DFT results

[r²SCAN+rVV10] tetragonal NaAg4F5 in I4/m, tetragonal: cell volume (Z = 2) = 267.4 Å³, volume per atom = 13.37 Å³
[HSE06] rhombohedral Al6SbAs5 in R3, rhombohedral: cell volume (hexagonal axes, 36 atoms) = 858.5 Å³, volume per atom = 23.85 Å³
[r²SCAN+rVV10] Mn4SnTe2 in I4/mmm: cell volume (14 atoms) = 359.2 Å³, volume per atom = 25.66 Å³
[r2SCAN] rhombohedral Nb2AsS2 in R3m, rhombohedral: cell volume (hexagonal axes) = 287.6 Å³, number of atoms in the cell = 15
[r2SCAN] beta-CuCl: cell volume (4 atoms) = 76.86 Å³
[LDA] tetragonal Ti2SnAsTe2 in P-4m2, tetragonal: cell volume (Z = 1) = 120.4 Å³
[PBE+U] rhombohedral Eu3Pt7B2 in R-3m, rhombohedral: cell volume (hexagonal axes) = 632.2 Å³, number of formula units Z = 3, volume per atom = 17.56 Å³
[rigid-ion Morse (force field)] Mg2TiO4 in Imma: cell volume = 614.1 Å³, number of formula units Z = 8
[r2SCAN] cubic Sr3Rh4Si4 in I-43m, cubic: cell volume (22 atoms) = 432.5 Å³
[r2SCAN] triclinic Pb2V2O5(SeO3)2 in P-1, triclinic: cell volume = 480.1 Å³, number of formula units Z = 2, volume per atom = 14.12 Å³
[r²SCAN+U] monoclinic PrVO3 in P21/c, monoclinic: cell volume = 240.8 Å³, number of formula units Z = 4
[PBE+D3(BJ)] 1T-PtSe2: cell volume = 59.38 Å³, number of formula units Z = 1
[r2SCAN] orthorhombic ZrCoSi in Pnma, orthorhombic: cell volume (12 atoms) = 177.2 Å³
[PET-MAD-S 1.6 (machine-learned potential)] monoclinic GeSiO4 in Cm, monoclinic: cell volume (24 atoms) = 442.9 Å³
[HSE06+D3] monoclinic GeS2O8 in C2/m, monoclinic (remark: doubtful: it relaxed to a cell whose proportions differ from the given one's by over 8%): cell volume = 286.2 Å³, number of atoms in the cell = 22
[PBEsol] ZnTa4In5 in P4/mmm: cell volume = 190.9 Å³, number of formula units Z = 1
[PBE] rock-salt MgSe in Fm-3m: cell volume (Z = 4) = 167.1 Å³
[LDA] hexagonal Ni3ZnSi2 in P6/mmm, hexagonal: cell volume = 74.70 Å³, number of atoms in the cell = 6
[HISS] monoclinic HfLi2Au2Hg in Cm, monoclinic: cell volume = 214.3 Å³, number of atoms in the cell = 12
[r2SCAN] FeCoP in Pnma: cell volume (12 atoms) = 129.1 Å³, volume per atom = 10.76 Å³
[HSE06] Sr2CdMoO6 in I4/m: cell volume (20 atoms) = 270.2 Å³, volume per atom = 13.51 Å³
[PBEsol] Ag5F6 in C2/m: cell volume (Z = 2) = 323.8 Å³
[PBE] rhombohedral AgInTe2 in R3m, rhombohedral: cell volume (hexagonal axes) = 422.8 Å³, number of formula units Z = 3
[PBE+D3(BJ)] tetragonal InGa2B2P5 in I-4m2, tetragonal: cell volume (20 atoms) = 345.5 Å³